With r2SCAN, we obtain for V4Mo3Al (R3m) (remark: the magnetic order is undecided) a net magnetization of 0.08 μB per atom.
Calculations on Ba₂Cu₂USe₅ (C2/m, #12) with r2SCAN+rVV10 yield a net magnetization of 0.20 μB per atom.
Calculations on VMo2S4 (C2/c) with r2SCAN yield a net magnetization of 0.00 μB per atom.
Calculations on the Rh₃Co₇ (110) surface (Amm2, #38) (7.8 Å film) with r2SCAN yield a net magnetization of 1.63 μB per atom.